Formula	Symmetry	Functional	Remark	Energy of mixing from Mg2NbPd3 and Mg2NbAu3 in the P4/mmm structure [meV/atom]
tetragonal Mg₄Nb₂Pd₃Au₃	I4/mmm	LDA	doubtful: it includes the strain energy of another functional's geometry	2.570